1. Cs2NaRh3F12 (space group R-3m): r2SCAN + SOC magnitude of the valence-band spin splitting 0.00 meV, valence-band spin-splitting coefficient α 0.00 eV Å, energy separation of the spin-split conduction bands 0.00 meV, conduction-band spin-splitting coefficient α 0.00 eV Å
2. Tl₄OF₂ (space group I4̄2m): r2SCAN + SOC magnitude of the valence-band spin splitting 6 meV, energy separation of the spin-split conduction bands 5 meV
3. Na2SrHfS4 (space group P2/m): r2SCAN + SOC magnitude of the valence-band spin splitting 0.00 meV, valence-band spin-splitting coefficient α 0.00 eV Å, energy separation of the spin-split conduction bands 0.00 meV, conduction-band spin-splitting coefficient α 0.00 eV Å
4. C16H10AuN6NaS6 (space group P21/c): r2SCAN + SOC magnitude of the valence-band spin splitting 0.00 meV, valence-band spin-splitting coefficient α 0.00 eV Å, energy separation of the spin-split conduction bands 0.00 meV, conduction-band spin-splitting coefficient α 0.00 eV Å
5. LaScO₂S (space group P4mm): r2SCAN + SOC magnitude of the valence-band spin splitting 0.00 meV, energy separation of the spin-split conduction bands 0.00 meV
6. Cs₄As₂O₇ (space group C2): r2SCAN + SOC magnitude of the valence-band spin splitting 2 meV, energy separation of the spin-split conduction bands 0.00 meV
7. CsLuP₂Se₇ (space group C2): r2SCAN + SOC magnitude of the valence-band spin splitting 11 meV, valence-band spin-splitting coefficient α 0.21 eV Å, energy separation of the spin-split conduction bands 15 meV, conduction-band spin-splitting coefficient α 0.34 eV Å
8. Ca₂Al(OH)₆I·2H₂O (space group P1): r2SCAN + SOC magnitude of the valence-band spin splitting 21 meV, valence-band spin-splitting coefficient α 0.11 eV Å, energy separation of the spin-split conduction bands 0.00 meV